| Formula | Symmetry | Theory | Result |
|---|---|---|---|
| La2PdGa3 intermetallic | Cm | r2SCAN meta-GGA | unit cell volume (12 atoms) 269.9 Å³; volume per atom 22.49 Å³ |
| tungsten osmium boride (WOs5B2) | P-6m2 | r2SCAN meta-GGA | unit-cell volume 99.36 Å³; number of atoms in the cell 8 |
| Ga4N3As | P3m1 | DFT-LDA | volume of the conventional unit cell 107.0 Å³; number of formula units Z 1 |
| strontium gold silicide (SrAuSi) | P63/mmc | WC | cell volume V 144.1 Å³; number of atoms in the cell 6 |
| RhVO4 | Cmcm | r2SCAN meta-GGA | volume of the unit cell 288.2 Å³; number of atoms in the cell 24 |
| chromium carbonyl | Pnma | vdW-DF3-opt2 | volume of the conventional unit cell 759.7 Å³; number of atoms in the cell 52 |
| Ca3Ag2Ga intermetallic | P4/mmm | r2SCAN meta-GGA | unit cell volume 148.6 Å³; number of atoms in the cell 6; volume per atom 24.77 Å³ |
| Ba2SrSO6 | Fm-3m | PET-OMAD-S (machine-learned potential) | cell volume (40 atoms) 539.6 Å³ |